[r2SCAN+rVV10] MgPd(100) [Pm-3m]/V₃Sb(100) [Pm-3n] stack: work of separation = 3.37 J/m², shortest distance across = 2.40 Å, contact potential = 1.10 eV
[r2SCAN+rVV10] ZrO₂(101) [P4₂/nmc]/CaSO₄(100) [Cmcm] stack: work of separation = 1.04 J/m², shortest distance across = 2.15 Å, interface dipole = -0.24 eV
[r2SCAN+rVV10] LaTe(100) [Fm-3m]/Ru(0001) [P6₃/mmc] stack: work of separation = 2.38 J/m², shortest distance across = 2.74 Å, contact potential = -2.31 eV
[r2SCAN+rVV10] AlAs(110) [F-43m]/Li₂AgSb(110) [F-43m] stack: work of separation = 0.76 J/m², shortest distance across = 2.51 Å, interface dipole = 0.44 eV
[r2SCAN+rVV10] Pnma SrZrO3(010) on P4/nmm BaZrN2(001): work of separation = 2.83 J/m², shortest distance across = 2.21 Å, interface dipole = 2.09 eV
[r2SCAN+rVV10] P-43m Cu3TaSe4(110) on P63/mmc MoSe2(0001): work of separation = 0.356 J/m², shortest distance across = 2.35 Å, interface dipole = 0.362 eV
[r2SCAN+rVV10] AlAs(110) [F-43m]/ZnSiAs₂(110) [I-42d] stack, fit 2: work of separation = 1.84 J/m², shortest distance across = 2.38 Å, interface dipole = -0.14 eV
[r2SCAN+rVV10] Cu(001) on Ta-ended TaN(0001) (tungsten carbide structure): work of separation = 4.73 J/m², work of adhesion (at most twice the metal's surface energy) = 4.04 J/m², contact angle = 0 degrees, spacing = 2.16 Å
[r2SCAN+rVV10] YScO₃(100) [Pnma]/CaZrO₃(100) [Pnma] stack, fit 2: work of separation = 3.12 J/m², shortest distance across = 2.10 Å, interface dipole = 0.0463 eV
[r2SCAN+rVV10] HfO₂(110) [Fm-3m]/CdZnTe₂(112) [P-4m2] [zincblende (110)] stack: work of separation = 0.80 J/m², shortest distance across = 1.87 Å, interface dipole = -1.70 eV
[r2SCAN+rVV10] HfIr₃(100) [Pm-3m]/PaAs(100) [Fm-3m] stack: work of separation = 5.12 J/m², shortest distance across = 2.73 Å, contact potential = 1.86 eV
[r2SCAN+rVV10] MnIr(110) [P4/mmm]/Ca(110) [Fm-3m] stack: work of separation = 2.59 J/m², shortest distance across = 2.91 Å, contact potential = 1.91 eV